Li5ThP3 (space group Cmcm)
functional: r2SCAN shifted to the HSE06 gap
theoretical absorption onset relative to the band gap: 0.63 eV
direct absorption coefficient at 589 nm: 11 per μm
theoretical maximum power conversion efficiency of a 0.5 μm thick solar cell from direct absorption: 12.1 %

amorphous Al78Hf22 oxide
functional: r2SCAN+rVV10
remark: a learned potential made the glass
vibrational specific heat (harmonic, T = 100 K): 0.161 kJ/(kg K)
vibrational specific heat (harmonic, T = 150 K): 0.271 kJ/(kg K)
vibrational specific heat (harmonic, T = 200 K): 0.367 kJ/(kg K)
vibrational specific heat (harmonic, T = 250 K): 0.445 kJ/(kg K)
vibrational specific heat (harmonic, T = 300 K): 0.506 kJ/(kg K)
vibrational specific heat (harmonic, T = 400 K): 0.589 kJ/(kg K)

MgNi4Al3 (space group R-3m)
functional: DFT (r2SCAN)
ratio of absorption cross-section to particle volume for a small sphere suspended in water at wavelengths of 400 to 700 nm: 22 μm²/μm³
ratio of absorption cross-section to particle volume for a small sphere suspended in water at wavelengths of 700 to 1350 nm: 8.5 μm²/μm³

ZrCo2As2(100) surface (space group P4/nmm), film thickness 5.9 Å
functional: DFT (PBEsol)
magnetic moment: 0.1 μB/atom